First-principles data

1. CSi in Pbca: r²SCAN cell volume V (Z = 8) 172.2 Å³
2. Fe2W in P63/mmc: SevenNet-l3i5 (machine-learned potential) conventional cell volume 146.6 Å³, number of atoms in the cell 12